Computed values

- magnesium vanadium iridium antimonide (MgV2Ir3Sb3) in Cc, no. 9: r2SCAN hull distance 0.0 meV atom⁻¹, atomization energy per atom 5.00 eV/atom, density 10.43 g/cc, ΔE_f with SOC -0.529 eV/atom
- Tl2YInBr6 in R3: r2SCAN+rVV10 Tl 6s electron count per atom (filled states) 2.0, Tl 6s-band center vs. VBM (occupied states) -4.14 eV, Tl 6p electron count per atom (filled states) 0.7, Y 4d electron count per atom (filled states) 1.7, In 5s electron count per atom (filled states) 1.9, In 5s-band center vs. VBM (occupied states) -2.23 eV
- Zr-Al-Zn compound ZrAlZn in I4mm, no. 107: PET-MAD-S 1.6 (machine-learned potential) G_Hill 38.52 GPa, VRH Young's modulus 102.2 GPa, C11 137.6 GPa, C12 79.93 GPa, C13 69.62 GPa, C33 175.2 GPa
- a-NiZn (atomic ratio Ni:Zn = 57:43): r2SCAN (remark: a learned potential made the glass; some cells are partly ordered; not converged) Seebeck coefficient at 300 K -11.1 μV/K